Computed values

HSE06 hybrid DFT predicts that Hf3Zr3PtPd (R3) (1 + 1 superlattice) has an E_f of -0.44 eV/atom.

B3LYP predicts that BaYb2CuO5 (Pnma) has an E_f of -2.71 eV/atom.

r2SCAN meta-GGA gives Y3Al2Sn4 (No. 12) an E_f of -0.57 eV/atom.

r2SCAN meta-GGA gives Rh5Zn (C2/m) an E_f of -0.10 eV/atom.

optB86b-vdW predicts that Al6AsN5 (No. 157) (remark: doubtful: it includes the strain energy of another functional's geometry) has an E_f of -1.26 eV/atom.

r2SCAN meta-GGA predicts that Pu2Pd2In (No. 127) has an E_f of -0.69 eV/atom.

r2SCAN meta-GGA gives Ni8SiP2 (No. 147) an E_f of -0.46 eV/atom.

PET-MAD-S 1.6+D3(BJ) (machine-learned potential) predicts that C4Br6 (No. 12) has an E_f of 0.25 eV/atom.